Computed values

At the DFT (r2SCAN) level, La₇GdO₁₂ [No. 24] shows an elastic constant C11 of 168 GPa, an elastic constant C12 of 97.6 GPa, an elastic constant C13 of 98.0 GPa, an elastic constant C22 of 167 GPa, an elastic constant C23 of 97.4 GPa and an elastic constant C33 of 169 GPa.